Simulation summary

Crystal, Space group, Theory, Result
CuAgCdSnSe₄, I4̄, PET-OMat-S (machine-learned potential), unit cell volume (Z = 2) 432.6 Å³
ScTi₂Pb, Cmcm, r2SCAN, unit cell volume (Z = 4) 336.3 Å³
LaMnSi₂, Cmcm, r2SCAN, unit cell volume 314.1 Å³; number of formula units Z 4
RbYBe₂F₈, C2/m, r2SCAN, unit cell volume (Z = 2) 388.3 Å³; volume per atom 16.18 Å³
Mg₃Pb₃Zn₂S₈, C2/m, r2SCAN, unit cell volume 670.3 Å³; number of formula units Z 2
Ti₃Nb₃Pt₂, Pmm2, PET-OMat-S (machine-learned potential), unit cell volume 134.6 Å³; number of atoms in the cell 8
HfPt₆Si₄, P6̄m2, optB88-vdW, unit cell volume 173.1 Å³; number of formula units Z 1; volume per atom 15.74 Å³
CsPS3, Immm, r2SCAN, unit cell volume (20 atoms) 631.8 Å³; volume per atom 31.59 Å³
Cu₂PtCl₆, R3̄, r²SCAN+rVV10, "unit cell volume (hexagonal axes, 27 atoms) 564.3 Å³; volume per atom 20.90 Å³"
Cs2PbCl6, P-3m1, PET-OMat-S (machine-learned potential), unit cell volume 320.2 Å³; number of atoms in the cell 9
PtCu3Al8, C222, PBEsol, unit cell volume (24 atoms) 357.8 Å³
LaFeS₃, Pm3̄m, SevenNet-l3i5 (machine-learned potential), unit cell volume (Z = 1) 92.75 Å³